crystal  space group  system  theory  remark  result
rhombohedral In7P5As2  R3m, rhombohedral  -  HSE  -  theoretical smallest direct gap 0.873 eV
(N2H5)4(P4O12)  P-1  -  r2SCAN+rVV10  -  distance to the next valence band 0.07 eV
polar orthorhombic hafnium oxide  -  diffusion of interstitial silver, charge state +1  RPA+ on r2SCAN's orbitals  this method missed its lab check  migration barrier (along [0 0 1]) 1.29 eV
tetragonal MgHg4Te5  I-4m2, tetragonal  (1110) surface, outermost layer MgHg4Te5, subsurface MgHg4Te5, from the bulk band edges  r2SCAN+rVV10  -  surface ionization energy 5.19 eV